Computed values

According to r²SCAN, SrTlGe (P3m1) has a cell volume per atom of 29.2 Å3/atom.